non-crystalline Zr67W28Al5 by r2SCAN (remark: a learned potential made the glass; some cells are partly ordered) → 300 K resistivity by the Kubo-Greenwood (KG) method 148 μΩ cm
non-crystalline Zr78Ni22 by r2SCAN (remark: a learned potential made the glass) → 300 K resistivity by the Kubo-Greenwood (KG) method 156 μΩ cm
amorphous Ca70Mg20La10 by r2SCAN (remark: a learned potential made the glass) → 300 K resistivity by the Kubo-Greenwood (KG) method 110 μΩ cm